Simulation summary

crystal, space group, method, real part of the relative permittivity at 633 nm, ε″(633 nm)
Ag3PdBr6Cl2, "C2/m, monoclinic", r2SCAN+rVV10, 0.64, 4.9